Computed values

## SrIn2P2 (R-3m), Zn_In, 1 in 14
LDA results
remark: doubtful: it includes the strain energy of another functional's geometry
substitution energy: 0.47 eV

## Mo2Si (I4/mcm), Ta substituting for Mo, 1 in 16
PET-OMat-S (machine-learned potential) results
substitution energy: -0.40 eV

## Ca4MgAu (F-43m), Al_Mg, 1 in 4
PBEsol results
substitution energy: -0.19 eV

## Ca2NiSn2 (C2/m), As substituting for Sn (9-fold site), 1 in 12
r2SCAN+rVV10 results
substitution energy: -1.04 eV

## 4H-ZnS, Pt_Zn (site 1 of 2), 1 in 16
PET-OMat-S+D3(BJ) (machine-learned potential) results
substitution energy: 3.08 eV

## AgC4NH3I (P-1), Al substituting for C (site 3 of 4), 1 in 16
HSE06+D3(BJ) results
remark: doubtful: it includes the strain energy of another functional's geometry
substitution energy: 2.00 eV

## HfTi2SiC4 (P3m1), In_Ti (site 1 of 2), 1 in 8
LDA results
remark: doubtful: it includes the strain energy of another functional's geometry
substitution energy: 3.71 eV

## Ti4GaC2As (P-6m2), Nb substituting for Ti (site 2 of 2), 1 in 16
r2SCAN+SOC results
remark: doubtful: it includes the strain energy of another functional's geometry
substitution energy: 0.27 eV

## Ba5Pt2In (Fmmm), Ge_In, 1 in 4
optB88-vdW results
remark: doubtful: it includes the strain energy of another functional's geometry
substitution energy: -0.28 eV

## BaRuIn3 (R-3m), Ir substituting for Ru, 1 in 7
SevenNet-l3i5 (machine-learned potential) results
substitution energy: -0.59 eV

## BiSbAs2 (R3m), Mg_Sb, 1 in 7
LDA results
remark: doubtful: it includes the strain energy of another functional's geometry
substitution energy: -0.64 eV

## CsIn3 (F222), Ga substituting for In (6-fold site), 1 in 18
r2SCAN results
substitution energy: 0.26 eV

## YAg6Al4 (P-6m2), Cd_Ag (11-fold site), 1 in 18
PET-OMAD-S (machine-learned potential) results
substitution energy: 0.31 eV

## Ag2Ga2S3Te (C2), Br substituting for S (site 1 of 2), 1 in 12
rVV10 results
remark: doubtful: it includes the strain energy of another functional's geometry
substitution energy: 0.83 eV

## SrRh2Sn2 (Cmme), In substituting for Sn (5-fold site), 1 in 12
r2SCAN results
substitution energy: 0.43 eV

## Ta3Nb5P8 (Amm2), Ti_Nb (site 3 of 4), 1 in 10
PBEsol results
substitution energy: -0.13 eV

## YCuS2 (Pnma), Se substituting for S (4-fold site), 1 in 16
WC results
remark: doubtful: it includes the strain energy of another functional's geometry
substitution energy: 0.51 eV

## LaSc5Al4 (P4/mmm), Sr_La, 1 in 4
PET-OMat-S (machine-learned potential) results
substitution energy: 0.82 eV

## HfSe3, I_Se (3-fold site) in a sheet, 1 in 48
r2SCAN+D3(BJ)-ATM results
remark: doubtful: it includes the strain energy of another functional's geometry
substitution energy: 0.30 eV

## HfWTi2O8 (P-4m2), Mo_W, 1 in 4
MS-B86bl results
remark: doubtful: it includes the strain energy of another functional's geometry
substitution energy: -0.60 eV

## rock-salt InP (Fm-3m), Si substituting for In, 1 in 16
r2SCAN results
substitution energy: 0.53 eV

## Pt5Se9Te (P1), Fe_Pt (site 5 of 5), 1 in 10
r2SCAN results
remark: doubtful: it includes the strain energy of another functional's geometry
substitution energy: 0.91 eV

## Nb4O5 (P42/nmc), C_O (site 2 of 2), 1 in 20
BEEF-vdW results
remark: doubtful: it includes the strain energy of another functional's geometry
substitution energy: 5.22 eV

## Ruddlesden-Popper Ba2ZrO4 (I4/mmm), Sc_Ba, 1 in 10
r2SCAN results
substitution energy: 1.80 eV

## ZrSi2 (C2/c), Zr-site vanadium, 1 in 10
optB88-vdW results
remark: doubtful: it includes the strain energy of another functional's geometry
substitution energy: 1.96 eV

## Lu2Si2O7 (C2/m), Ir_Lu, 1 in 6
BLYP results
remark: doubtful: it includes the strain energy of another functional's geometry
substitution energy: 9.61 eV

## Pd2Si (P31m), Cu_Pd (4-fold site), 1 in 18
LDA results
remark: doubtful: it includes the strain energy of another functional's geometry
substitution energy: 0.89 eV

## YCu3Ga2 (Cmmm), Zn_Cu (8-fold site), 1 in 18
PET-OMat-S (machine-learned potential) results
substitution energy: -0.05 eV

## CrFe4Ir (F-43m), Pt substituting for Ir, 1 in 4
r2SCAN results
substitution energy: -0.37 eV

## Zr2TiSn (P4/mmm), Ta_Zr, 1 in 16
r2SCAN+SOC results
remark: doubtful: it includes the strain energy of another functional's geometry
substitution energy: 0.62 eV

## VIn2AlO6 (R3), Co substituting for V, 1 in 4
HSE06 results
remark: doubtful: it includes the strain energy of another functional's geometry
substitution energy: 3.92 eV

## Ag2S3 (Fdd2), Cu_Ag, 1 in 12
PBEsol results
substitution energy: -0.34 eV